Calculated properties

r2SCAN+rVV10 predicts that amorphous Si–O–H (85 at.% Si, 9 at.% O and 6 at.% H, density 2.171 g/cm³) (remark: a learned potential made the glass) has a system pressure of -1.3 GPa. r2SCAN+rVV10 predicts that amorphous SiN (atomic ratio Si:N = 65:35, density 2.403 g/cm³) (remark: a learned potential made the glass) has a system pressure of -5.3 GPa.